Simulation summary

MACE-MPA-0 (machine-learned potential) predicts that CaAg2SnSSe3 in P1, #1 (remark: without LO-TO splitting) has a highest zone-center phonon frequency of 315 cm-1.